According to vdW-DF-cx, orthorhombic Cs2MgGe3Se8 (P212121, No. 19) has a cell volume V (Z = 4) of 1702 Å³.
At the GGA-PBE level, trigonal In2Ga3AlAs6 (P3m1, No. 156) shows a cell volume V of 308.8 Å³ and a number of atoms in the cell of 12.
According to GGA-PBEsol, RuRhNi3Al5 (P4mm) has a cell volume V of 123.4 Å³ and a number of atoms in the cell of 10.
According to r2SCANh, demicheleite-(Br) (BiSBr) (Pnma) has a volume of the unit cell of 345.4 Å³ and a number of atoms in the cell of 12.
According to r2SCAN+rVV10, C8H5MnO3 (P21/c) has a cell volume V of 739.8 Å³ and a number of formula units Z of 4.
According to r²SCAN, orthorhombic K3Tl3Bi2 (Cmcm, No. 63) has a volume of the conventional unit cell (32 atoms) of 1223 Å³.
According to r2SCAN+rVV10, rhombohedral CsUS3 (R-3, No. 148) has a unit cell volume (hexagonal axes, 30 atoms) of 1001 Å³ and a volume per atom of 33.37 Å³.
According to LDA, hexagonal FeHI (P63/mmc, No. 194) (remark: not the ground state) has a volume of the unit cell (Z = 2) of 104.3 Å³.
According to RPBE, Heusler NbRu2Al has a cell volume (Z = 4) of 239.9 Å³ and a volume per atom of 14.99 Å³.
At the GGA-PBEsol level, trigonal Rh3PdGa2 (P-3m1, No. 164) shows a volume of the conventional unit cell of 82.41 Å³ and a number of formula units Z of 1.
At the PET-OMAD-S+D3(BJ) (machine-learned potential) level, rhombohedral SnCd4SeTe4 (R3m, No. 160) shows a unit cell volume (hexagonal axes) of 1005 Å³, a number of atoms in the cell of 30 and a volume per atom of 33.49 Å³.
At the HSE06 level, tetragonal Sr4CaCdPNBi2 (P4mm, No. 99) shows a cell volume V (Z = 1) of 304.1 Å³.
At the r²SCAN level, KScF4 (Cmcm) shows a unit cell volume of 396.7 Å³ and a number of atoms in the cell of 24.
According to GGA-PBE, tetragonal Sr2TiRuO6 (I4/m, No. 87) has a unit cell volume (Z = 2) of 246.0 Å³.
According to r²SCAN, orthorhombic EuNiGeSi (Cmcm, No. 63) has a volume of the conventional unit cell (Z = 4) of 284.8 Å³.
At the rev-vdW-DF2 level, Ga2AsSeBr (Pmn21) shows a volume of the unit cell (Z = 2) of 263.0 Å³.
At the r²SCAN level, orthorhombic La8Ir24Ga15Bi (Cmm2, No. 35) shows a unit-cell volume (Z = 2) of 1718 Å³.
According to r2SCAN+rVV10, GaSnO2 (Pna21) has a cell volume V (Z = 8) of 492.5 Å³.
At the r²SCAN level, orthorhombic Ca2IrPtSn4 (Amm2, No. 38) shows a unit-cell volume (16 atoms) of 361.2 Å³.
According to SevenNet-l3i5 (machine-learned potential), orthorhombic HfMo (Cmmm, No. 65) has a cell volume (Z = 2) of 73.81 Å³.
At the r²SCAN level, monoclinic K3AsP2 (C2/c, No. 15) shows a cell volume of 793.0 Å³, a number of atoms in the cell of 24 and a volume per atom of 33.04 Å³.
At the GGA-PBE level, monoclinic TaPV2O10 (Pm, No. 6) shows a conventional cell volume of 189.6 Å³, a number of atoms in the cell of 14 and a volume per atom of 13.54 Å³.
At the r²SCAN level, rhombohedral CaNbO3 (R3c, No. 161) shows a unit cell volume (hexagonal axes, Z = 6) of 372.1 Å³.
At the r²SCAN level, orthorhombic LiN (Immm, No. 71) shows a volume of the unit cell (Z = 12) of 215.5 Å³.
According to GGA-PBEsol, orthorhombic TaNbS5 (Amm2, No. 38) has a unit-cell volume (Z = 2) of 333.6 Å³.
At the r²SCAN level, tetragonal Ag5(AsO4)Se (P4/nmm, No. 129) shows a unit cell volume (Z = 2) of 359.5 Å³ and a volume per atom of 16.34 Å³.
According to PET-OMat-S (machine-learned potential), TiO2-II (Pbcn) has a unit cell volume of 126.2 Å³ and a number of atoms in the cell of 12.
According to HSE06, L12 Cu3Au (Pm-3m, No. 221) has a unit cell volume of 53.72 Å³ and a number of atoms in the cell of 4.
At the r²SCAN level, tetragonal Y3Ru2Zn (P4/mmm, No. 123) shows a unit cell volume of 124.0 Å³ and a number of atoms in the cell of 6.
At the SCAN+rVV10 level, rhombohedral AgCu (R-3m, No. 166) shows a cell volume V (hexagonal axes, Z = 3) of 85.51 Å³.
According to SevenNet-l3i5+D3(BJ) (machine-learned potential), monoclinic InAlO3 (Cm, No. 8) has a unit cell volume of 223.9 Å³, a number of formula units Z of 4 and a volume per atom of 11.19 Å³.
According to r²SCAN, trigonal Co2NiSi6 (P-3m1, No. 164) has a cell volume (Z = 1) of 113.4 Å³.